DFT results

Crystal & Space group & System & Functional & Remark & Defect formation energy [eV] \\
\hline
Zr$_2$CrIr$_2$CuAl$_2$ & P$\bar{4}$m2 & neutral vacant Ir site (site 2 of 2), relative to the pure elements, supercell of 32 atoms & PBEsol & - & 2.56 \\
CaPdSn & Pnma & neutral vacant Sn site, tin-rich environment & r2SCAN & - & 2.17 \\
La$_2$HfZrO$_7$ & Imma & neutral vacant Hf site, relative to the pure elements, supercell of 44 atoms & r2SCAN & - & 18.13 \\
ordered CdS$_{0.5}$Se$_{0.5}$ & Pmm2 & neutral vacant Se site (site 2 of 2), relative to the pure elements, supercell of 24 atoms & r2SCAN & doubtful: it includes the strain energy of another functional's geometry & 2.98 \\
Hf$_6$RuAl$_2$ & P$\bar{6}$2m & neutral vacant Al site, relative to the pure elements, supercell of 27 atoms & HSE06 & doubtful: it includes the strain energy of another functional's geometry & 3.31 \\
Ca$_2$Ir$_2$B & Immm & neutral vacant Ir site, iridium-rich environment & r2SCAN & - & 1.59 \\
calcium iridate & Cmcm & neutral vacant Ca site, calcium-rich environment & r2SCAN & - & 6.40 \\
ordered KPbAs$_{0.5}$Sb$_{0.5}$ & P3m1 & neutral Sb on the Pb site (next to 3 Sb), relative to the pure elements, supercell of 24 atoms & BEEF-vdW & doubtful: it includes the strain energy of another functional's geometry & 0.22 \\
Ca$_3$Mg$_2$Au$_3$ & P$\bar{3}$1m & neutral vacant Ca site, relative to the pure elements, supercell of 48 atoms & PET-OMAD-S (machine-learned potential) & - & 2.02 \\
Sr$_2$NiNbO$_6$ & I4/m & neutral vacant O site, oxygen-rich environment & r2SCAN & - & 1.89 \\
SrMg6Zn4 & P-6m2 & neutral Zn vacancy (8-fold site), 33-atom cell, from the pure elements & PBEsol & - & 1.00 \\
Au2HfAl & Fm-3m & neutral Al vacancy, Al-rich & r2SCAN & ends as Au on Al's site beside a vacancy of Au & 0.74 \\
SrGa2As2 & P2/m & neutral Ga vacancy, site 2n at 0.39 0.5 0.72, Ga-rich & r2SCAN & - & 2.08 \\
ordered W$_{0.5}$Mo$_{0.5}$S$_2$ & P$\bar{6}$m2 & neutral vacant S site, 2g (0, 0, 0.38), sulfur-rich growth & r²SCAN+rVV10 & - & 3.09 \\
Sr2Ag4SnGe3 & P-4m2 & neutral Ge-on-Ag antisite (site 3 of 3), 30-atom cell, from the pure elements & r²SCAN+D3(BJ) & doubtful & 0.10 \\
FeB-type titanium monosilicide & - & neutral vacant Si site, silicon-rich environment & r2SCAN & - & 2.83 \\
Cu2HfIn & Fm-3m & neutral Hf vacancy, Hf-rich & r2SCAN & - & 1.21 \\
La$_3$YO$_6$ & R$\bar{3}$ & neutral vacant O site, 18f site at (0.03, 0.21, 0.41), O-rich conditions & r2SCAN & - & 6.75 \\
CeNi2 & Fd-3m & neutral Ni vacancy, Ni-rich & r2SCAN & - & 1.65 \\
WSSe & Pm & neutral S vacancy (site 1 of 4), 24-atom cell, from the pure elements & PET-OMAD-S+D3(BJ) (machine-learned potential) & - & 3.89 \\
Nb$_2$Cr & I4/mmm & neutral H interstitial defect, 27-atom supercell, Cr-rich conditions & r2SCAN & - & -0.34 \\
Sn$_2$Si$_6$C$_7$Ge & R3m & neutral vacant Sn site (site 1 of 2), relative to the pure elements, supercell of 48 atoms & SCAN+rVV10 & doubtful: it includes the strain energy of another functional's geometry & 4.15 \\
NaCaCoH$_6$ & F$\bar{4}$3m & neutral vacant Na site, relative to the pure elements, supercell of 36 atoms & LDA & doubtful: it includes the strain energy of another functional's geometry & 3.61 \\
LaAuAl & Pnma & neutral La vacancy, La-rich & r2SCAN & - & 2.49 \\